Simulation summary

With DFT (r2SCAN), we obtain for La2Co3O7 (space group P21) an energy gain ΔE of the lowest spin order identified, collinear or noncollinear, vs. the candidate's own order of 0.0 meV per magnetic atom, a noncollinear stabilization energy with the crystal structure held fixed of 0.0 meV per magnetic atom, an E(lowest collinear) − E(noncollinear) of 0.0 meV per magnetic atom, an energy gain of noncoplanar order over the lowest coplanar or collinear state of 0.0 meV per magnetic atom, a net magnetization after relaxing the spin orientations of 0.00 T and a net magnetization per magnetic atom after relaxation of the spin directions of 0.00 μB. Calculations on Fe3Mg2SbO9 (space group P63/mcm) with r2SCAN+U yield an energy gain ΔE of the lowest spin order identified, collinear or noncollinear, vs. the candidate's own order of 18.3 meV per magnetic atom, a noncollinear stabilization energy with the crystal structure held fixed of 21.5 meV per magnetic atom, a ∠(Si, Sj) for the closest spins that are neither parallel nor antiparallel of 120 deg, an E(lowest collinear) − E(noncollinear) of 17.5 meV per magnetic atom, an energy gain of noncoplanar order over the lowest coplanar or collinear state of 0.0 meV per magnetic atom and a stabilization energy of the lowest collinear or noncollinear state relative to the ferromagnet of 258 meV per magnetic atom.